Calculated properties

Ca$_2$O$_7$Pt$_2$ (Fd$\bar{3}$m)
functional: DFT (r2SCAN)
g(E$_F$): 0.49 per eV per atom

Cd$_3$HgSe$_4$ (P$\bar{4}$3m), $\mathrm{Li_{Hg}}$ center, defect formation energy minimized over growth conditions
functional: r²SCAN+rVV10 with HSE06 band edges
formation energy E$_f$ of the defect with charge +1 for a Fermi level at the top of the valence band: 1.27 eV
formation energy E$_f$ of the defect with charge 0 for a Fermi level at the top of the valence band: 0.89 eV
formation energy E$_f$ of the defect with charge -1 for a Fermi level at the top of the valence band: 0.94 eV

MnO$_6$V$_2$ (C2/m)
functional: r²SCAN+U
Curie point: 33 K
mean-field ordering temperature: 82 K
Weiss constant θ: 82 K
bandwidth of the spin-wave dispersion: 15 meV

Cu$_2$O$_5$S$_2$Sc$_2$Sr$_3$ (I4/mmm), mobile electrons
functional: r²SCAN + spin-orbit coupling
Seebeck coefficient at 600 K and a carrier concentration of 1e+18 cm⁻³: -475 μV K⁻¹
Seebeck coefficient at 600 K and a carrier concentration of 1e+19 cm⁻³: -281 μV K⁻¹
Seebeck coefficient at 600 K and a carrier concentration of 1e+20 cm⁻³: -115 μV K⁻¹
Seebeck coefficient at 600 K and a carrier concentration of 1e+21 cm⁻³: -57 μV K⁻¹

Cs$_2$STe$_2$ (Pnma), start: r²SCAN
functional: GW (G0W0 from r²SCAN)
calculated E$_{gap}$: 2.3 eV

Ba$_3$N$_7$P$_3$ (P2/c), evaluated at temperature T = 300 K
functional: DFT (r2SCAN)
κ$_L$ along a: 6.8 W/(m·K)
κ$_{lat}$ (b axis): 3.5 W/(m·K)
κ$_L$,c: 8.9 W/(m·K)

Au$_2$KSb$_2$U (P$\bar{3}$m1)
functional: r²SCAN+rVV10
mean net atomic charge of K from Bader analysis: 0.78 e
mean net atomic charge of U from Bader analysis: 1.71 e
mean net atomic charge of Au from Bader analysis: -0.91 e
mean net atomic charge of Sb from Bader analysis: -0.34 e

Bi$_2$CdMg$_3$Sb$_2$Sr$_2$ (Cm)
functional: PET-OMat-S (machine-learned potential)
Hill-averaged shear modulus G$_H$: 20.04 GPa
Young's modulus (Voigt–Reuss–Hill average): 50.49 GPa
Γ-point frequency of the computational cell's topmost phonon branch: 241.2 cm^-1
energy relative to the composition-weighted average of SrMg$_2$SbBi and SrCd$_2$SbBi in their P3m1 forms: -2.505 meV atom⁻¹
Poisson's ratio from the Hill-averaged bulk and shear moduli: 0.260
longitudinal acoustic velocity (polycrystalline average): 3.405 km s⁻¹